Simulation summary

| crystal | space group | method | remark | result |
|---|---|---|---|---|
| Ta2TiW3Mo10 | Pmmm, No. 47 | r²SCAN | - | unit cell volume (Z = 1) 254.5 Å³ |
| Li7MgN3 | R-3m, No. 166 | r²SCAN | - | unit cell volume (hexagonal axes) 592.0 Å³; number of formula units Z 6 |
| BaSe2 | I4/mmm | GGA-PBEsol | - | unit cell volume (Z = 2) 190.9 Å³ |
| ZrSiGe2 | P3m1 | GGA-PBE | - | unit cell volume 101.8 Å³; number of atoms in the cell 4 |
| Ca2BiVO6 | Cmc21 | r²SCAN | - | unit cell volume (40 atoms) 587.6 Å³; volume per atom 14.69 Å³ |
| Al3VO6 | C2, No. 5 | r2SCAN+U | - | unit cell volume 712.0 Å³; number of atoms in the cell 80; volume per atom 8.900 Å³ |
| Cu5SbS4 | Cmc21, No. 36 | r2SCAN+rVV10 | - | unit cell volume (Z = 4) 696.8 Å³ |
| B2 TiRu | - | WC | - | unit cell volume (2 atoms) 28.41 Å³ |
| LuSBr | Pmmn, No. 59 | r2SCAN+rVV10 | - | unit cell volume (Z = 2) 165.1 Å³ |
| ZnB2SiO6 | R-3, No. 148 | GGA-PBEsol | - | unit cell volume (hexagonal axes) 247.5 Å³; number of atoms in the cell 30 |
| ZnV2O6 | C2/m | GGA-PBE | doubtful: this method may have relaxed the cell to another structure than the given one | unit cell volume 242.4 Å³; number of formula units Z 2; volume per atom 13.47 Å³ |
| Sc3RhCu2 | P-3m1, No. 164 | r²SCAN | - | unit cell volume (12 atoms) 202.1 Å³; volume per atom 16.84 Å³ |